First-principles data

## CdSnAs$_2$(110)/GaSb(110) stack
r2SCAN+rVV10 with dielectric-dependent hybrid r2SCAN band edges results
remark: not checked against measurements
valence band offset ΔE$_v$ (positive if lower in GaSb): -0.50 eV
conduction band offset ΔE$_c$ (positive if lower in GaSb): -0.88 eV

## Pd$_2$Te$_3$ (Pmmn, orthorhombic)
r2SCAN+rVV10 results
effective mass of electrons in the layer plane: 0.53 mₑ
electron DOS effective mass: 0.75 mₑ
CB effective density of states at 300 K: 1.6e+19 per cm³
splitting between the lowest and second-lowest conduction bands: 0.00 eV
hole eff. mass: 0.50 mₑ
in-plane effective mass of holes: 0.42 mₑ

## MgAl$_2$O$_4$ spinel, iron-for-aluminum substitution, 1-in-16 replacement
DFT (PBEsol) results
net spin magnetisation per cell: 5.001 μ_B
maximum atom-resolved spin moment: 4.014 μ_B

## Ni$_8$SbP$_2$ (C2/m, monoclinic)
r2SCAN meta-GGA results
σ$_{abs}$/V for a small spherical nanoparticle in water at λ = 400–700 nm: 18 μm²/μm³
σ$_{abs}$/V for a small spherical nanoparticle in water at λ = 700–1350 nm: 6.0 μm²/μm³

## CuZnF$_4$ (C2/m, monoclinic), temperature: 300
HSE06 hybrid DFT results
τ$_{4ph}$⁻¹/τ$_{tot}$⁻¹ for heat-carrying phonons at T = 300 K (HSE06, Boltzmann equation): 9.8 %
thermal-conductivity-weighted median phonon mean free path at 300 K from HSE06 BTE calculations: 11.2 nm

## Mg$_2$In$_3$VS$_8$ (R-3m, rhombohedral)
r2SCAN meta-GGA results
occupied S 3p band centre relative to the VBM: -2.49 eV

## BaPd4As2 (Cmmm)
r2SCAN meta-GGA results
unscreened intraband plasma energy: 4.22 eV
lowest bare plasma energy over all polarisations: 3.37 eV
lowest plasmon energy: 11.41 eV
solar absorptance at zero transmittance: 48 %
fraction of daylight transmitted by a 10-nm-thick film: 36 %
energy width ΔE of the hyperbolic window: 0.00 eV

## Al$_6$TeO$_{12}$ (R-3, rhombohedral)
SevenNet-l3i5 (machine-learned potential) results
remark: without LO-TO splitting
highest phonon wavenumber at q = 0 (without LO–TO splitting): 784 1/cm